Computed values

Zr2HfN4 (space group Cmcm, no. 63), free carriers (electrons) by HSE06+SOC => Seebeck coefficient S at room temperature and doping concentration 1e+18 cm⁻³ -452 μV/K, Seebeck coefficient S at room temperature and doping concentration 1e+19 cm⁻³ -259 μV/K, Seebeck coefficient S at room temperature and doping concentration 1e+20 cm⁻³ -98 μV/K, Seebeck coefficient S at room temperature and doping concentration 1e+21 cm⁻³ -22 μV/K
Sr2NiPd4Sn3 (space group P-4m2) by DFT-HSE06 => computed E_gap 0.00 eV
PbLi8O6 (space group R-3, no. 148), free carriers (electrons) by r²SCAN+SOC => Seebeck coefficient S at room temperature and doping concentration 1e+18 cm⁻³ -454 μV/K, Seebeck coefficient S at room temperature and doping concentration 1e+19 cm⁻³ -260 μV/K, Seebeck coefficient S at room temperature and doping concentration 1e+20 cm⁻³ -98 μV/K, Seebeck coefficient S at room temperature and doping concentration 1e+21 cm⁻³ -25 μV/K
Ni2Co (space group I4/mmm, no. 139), +1% (001) biaxial strain, out-of-plane dimension fixed by DFT-r2SCAN => average nearest-neighbour interatomic distance 2.471 Å, shortest Ni–neighbor distance in the first coordination shell 2.471 Å, longest Ni bond length in the first coordination shell 2.491 Å